Simulation summary

Within r²SCAN+rVV10 with HSE06 band edges, Nb$_5$Si$_3$(101) on an AlPO$_4$(10$\bar{1}$0) substrate (remark: this method failed a lab check: a barrier's change between two metals on one substrate) is found to have an n-type Schottky barrier of 0.514 eV and a p-type Schottky barrier of 7.33 eV.